Simulation summary

| Crystal | Symmetry | Functional | Result |
|---|---|---|---|
| trigonal Nb<sub>2</sub>SrBa<sub>3</sub>O<sub>9</sub> | P-3m1 | DFT-LDA | cell volume (Z = 1) 225.0 Å³ |
| hexagonal RhW | P-6m2 | DFT-LDA | unit-cell volume 28.53 Å³; number of atoms in the cell 2 |
| monoclinic CoVO<sub>5</sub>As | C2/c | r²SCAN | conventional cell volume 375.4 Å³; number of atoms in the cell 32 |
| rhombohedral AlGa<sub>2</sub>B<sub>2</sub>P<sub>5</sub> | R3m | GGA-PBEsol | volume of the unit cell (hexagonal axes) 996.7 Å³; number of formula units Z 6 |
| beta-cristobalite SiO<sub>2</sub> | I-42d | DFT-LDA | volume of the conventional unit cell 156.5 Å³; number of atoms in the cell 12 |
| triclinic C<sub>18</sub>H<sub>16</sub>Cl<sub>2</sub>N<sub>4</sub>O<sub>2</sub>Te<sub>2</sub> | P-1 | HSE06+D3 | conventional cell volume (44 atoms) 541.1 Å³ |
| monoclinic Ga<sub>5</sub>Sb<sub>2</sub>P<sub>2</sub>As | Pm | GGA-PBEsol | unit-cell volume 475.1 Å³; number of formula units Z 2 |
| L11 PdPt | R-3m | HSE | volume of the unit cell (hexagonal axes) 89.71 Å³; number of atoms in the cell 6 |
| ScGaO3 | R3c | GGA-PBEsol | volume of the conventional unit cell (hexagonal axes, 30 atoms) 318.4 Å³; volume per atom 10.61 Å³ |
| rhombohedral Zn<sub>3</sub>Mg<sub>2</sub>S<sub>2</sub>Te<sub>3</sub> | R3m | HSE | unit-cell volume (hexagonal axes) 801.9 Å³; number of atoms in the cell 30 |
| monoclinic ThK<sub>2</sub>O<sub>3</sub> | C2/c | r²SCAN | cell volume V (Z = 8) 892.3 Å³ |
| NaMoO3 | Pm-3m | r²SCAN | unit-cell volume (Z = 1) 57.80 Å³ |
| Ti₈Fe₆IrPt | I4/mmm, tetragonal | r²SCAN | unit cell volume (32 atoms) 426.2 Å³; volume per atom 13.32 Å³ |
| tetragonal Sn<sub>2</sub>LaLiO<sub>6</sub> | P4/mmm | MACE-MPA-0 (machine-learned potential) | volume of the unit cell 134.8 Å³; number of formula units Z 1; volume per atom 13.48 Å³ |
| TaMo2C2 | R-3m | r²SCAN | volume of the unit cell (hexagonal axes, 15 atoms) 179.2 Å³ |
| PdAgZn2 | P2/m | r²SCAN | unit cell volume (8 atoms) 117.8 Å³ |